Calculated properties

[r2SCAN] AgZnSn [I4/mmm]: real part of the dielectric constant at a wavelength of 633 nm = -23, imaginary permittivity ε″ at 633 nm = 22
[HSE06] CaSe4Br6 [P-1]: calculated E_gap = 2.3 eV
[SevenNet-l3i5+D3(BJ) (machine-learned potential)] HfSe4Sr2 [Pbam, no. 55]: min. optical phonon freq. at Γ (imag. as negative) = 13.30 cm-1
[AM05] CGaNbTi [P-6m2, no. 187]: ΔE_f = -0.7 eV atom⁻¹
[r2SCAN] Mn2S4Zn [Fd-3m, no. 227]: vibrational free energy at 50 K = 37 meV/atom, vibrational free energy at 100 K = 34 meV/atom, vibrational free energy at 200 K = 19 meV/atom, vibrational free energy at 298 K = -7 meV/atom, vibrational free energy at 600 K = -127 meV/atom, vibrational free energy at 1000 K = -346 meV/atom
[r²SCAN+U] Co5O8Rh [R-3m, no. 166]: Bader volume averaged over Co sites = 8.7 Å3, Bader volume averaged over Rh sites = 11.5 Å3, Bader volume averaged over O sites = 10.3 Å3
[r²SCAN + spin-orbit coupling] two-layer pseudowollastonite (CaO3Si), conduction electrons: largest ratio of power factor to scattering time at 300 K = 2.9 ×10¹⁰ W/(m K² s), largest ratio of power factor to scattering time at 600 K = 8.0 ×10¹⁰ W/(m K² s), largest ratio of power factor to scattering time at 900 K = 14 ×10¹⁰ W/(m K² s)
[Boltzmann equation in r²SCAN+U] CdCoMg30O32 [P4/mmm, no. 123]: r2SCAN+U BTE mode-averaged phonon linewidth normalized by frequency at 300 K = 0.90 %
[r²SCAN+U] CeLaO4Rb2 [P2/m, no. 10]: EFG V_zz (La) = 20.0 ×10²¹ V/m², La-site field-gradient asymmetry parameter = 0.06, absolute value of the nuclear quadrupole coupling constant of lanthanum = 99.4 MHz, highest-frequency La NQR line = 21.3 MHz
[HSE06] V(CO3)2 [C2/c]: calculated lowest direct bandgap = 2.74 eV
[r2SCAN] olivine Br4Li2Zn: EFG V_zz (Zn) = -1.32 ×10²¹ V/m², Zn-site field-gradient asymmetry parameter = 0.40, absolute value of the nuclear quadrupole coupling constant of zinc = 3.91 MHz, highest-frequency Zn NQR line = 1.14 MHz
[r²SCAN+rVV10 with HSE06 band edges] V2O5(001) (P21/m) deposited on K3Bi(0001) (P63/mmc): barrier height for holes going from the film to the substrate = -2.61 eV
[DD-PBE0] I6InNa2Y [R3, no. 146], lattice parameters set to Na2InBiI6 values: calculated E_gap = 4.2 eV
[r²SCAN+U] Li2MnGeO4 [Pmn21]: 3d-projected electron count per Mn site in the occupied bands = 5.2, barycentre of the filled part of the Mn 3d band referenced to the valence band edge E_v = -1.92 eV, 4s-projected electron count per Ge site in the occupied bands = 0.5, barycentre of the filled part of the Ge 4s band referenced to the valence band edge E_v = -7.36 eV, 4p-projected electron count per Ge site in the occupied bands = 1.0, barycentre of the filled part of the Ge 4p band referenced to the valence band edge E_v = -4.64 eV
[r²SCAN+rVV10] CuGaSe4Si [I-4, no. 82]: ΔE_f = -0.5 eV atom⁻¹
[r²SCAN+rVV10] Ag2BaSe4Si [I-42m, no. 121]: axial strain ε_a (%) at a volume strain of 1% = 0.15, Δc/c (%) per 1% ΔV/V = 0.70